Simulation summary

According to DFT (r2SCAN), CaSbO2Br in P2_1/m has a unit-cell volume of 203.0 Å³ and a number of atoms in the cell of 10.

According to DFT (r2SCAN), Cd3Se2Te in Cmc2_1 has a unit-cell volume of 742.2 Å³, a number of atoms in the cell of 24 and a volume per atom of 30.93 Å³.

According to DFT (r2SCAN), Zr3Ni3Sb4 in I-43d has a unit-cell volume of 751.6 Å³ and a number of formula units Z of 4.

At the PET-OMAD-S (machine-learned potential) level, PbZnSe2 in I-42d shows a unit-cell volume (16 atoms) of 423.7 Å³.